DFT results

When CePt2Be2N (I4/mmm) is calculated with DFT-PBEsol, the net moment m per formula unit is 1.0 Bohr magnetons.

When monoclinic Ru3Co5Ni2 (Cm, #8) is calculated with DFT-r2SCAN (remark: another spin order may be lower), the net magnetic moment is 10.28 μB per formula unit.

We ran r²SCAN+rVV10 on rhombohedral antimony triselenide and found that its total spin moment is 0.00 μB/formula unit.

We ran DFT-r2SCAN on monoclinic sodium orthoantimonate (P2/c, #13) and found that its magnetic moment is 0.00 μB per formula unit.

When tetragonal TiVTc2 (P4/mmm, #123) is calculated with DFT-r2SCAN, the net magnetic moment is 0.00 μB/formula unit.

We ran DFT-r2SCAN on monoclinic Nb2MoO8 (Cm, #8) and found that its net moment is 0.00 μB/formula unit.

We ran r²SCAN+rVV10 on orthorhombic BaSrMnSe3 (Cmcm, #63) and found that its net moment m per formula unit is 0.00 Bohr magnetons.

We ran DFT-r2SCAN on tetragonal ScMnCo2C (P4/mmm, #123) and found that its net moment is 0.00 μB/formula unit.

When Ge15Si (F-43m) is calculated with DFT-r2SCAN, the magnetic moment is 0.00 μB per formula unit.

We ran DFT-r2SCAN on hexagonal YTh2N (P63/mmc, #194) (remark: the magnetic order is undecided) and found that its magnetic moment per formula unit is 0.00 μB.

When Pt3AgO (P-3) is calculated with DFT-r2SCAN (remark: the magnetic order is undecided), the magnetic moment is 0.37 μB/formula unit.

We ran DFT-PBEsol on ZrTiMn4 (F-43m) and found that its magnetic moment is 2.42 μB/formula unit.

We ran DFT-PBEsol on monoclinic C4H14F2CoN2O6 (P21/c, #14) (remark: another spin order may be lower) and found that its total magnetic moment per formula unit is 3.00 μB.

We ran r²SCAN+rVV10 on RbLiSiP2 (P4222) and found that its magnetic moment is 0.00 μB per formula unit.

When defect chalcopyrite zinc aluminum selenide is calculated with r²SCAN+rVV10, the magnetic moment is 0.00 μB/formula unit.

When monoclinic CsTaB2O6 (Cm, #8) is calculated with DFT-r2SCAN, the net magnetic moment is 0.00 μB per formula unit.

We ran DFT-r2SCAN on V2NiPd9 (P4/mmm) and found that its magnetic moment is 0.00 μB per formula unit.

We ran DFT-PBEsol on cubic Ni2MnIn (Fm-3m, #225) and found that its total magnetic moment is 4.09 μB per formula unit.

When hexagonal Fe7Si4 (P-6m2, #187) is calculated with DFT-r2SCAN (remark: another spin order may be lower), the total spin moment is 14.89 μB per formula unit.

We ran DFT-PBEsol on Mg3Al (Fm-3m) and found that its net moment is 0.00 μB/formula unit.

When monoclinic Cs4IrO4 (C2/m, #12) is calculated with WC (remark: other calculations of this phase find no net moment), the total spin moment is 3.00 μB per formula unit.

We ran DFT-r2SCAN on tetragonal BaMn2Sn2 (I4/mmm, #139) and found that its net magnetic moment is 0.00 μB/formula unit.

When SrMg2P2 (P-3m1) is calculated with DFT-r2SCAN, the total spin moment is 0.00 μB per formula unit.

We ran OFR2 on tetragonal Mn3FePt2 (P4/mmm, #123) (remark: another spin order may be lower) and found that its total magnetic moment is 11.25 μB per formula unit.